Calculated properties

triclinic C$_{9}$H$_{12}$N$_{6}$O$_{5}$ [P-1, triclinic] by r2SCAN + spin-orbit coupling -> valence-band spin splitting 0.00 meV, α (VB spin splitting) 0.00 eV Å, SOC-induced conduction-band spin splitting 0.00 meV, spin-splitting coefficient α$_{CB}$ 0.00 eV Å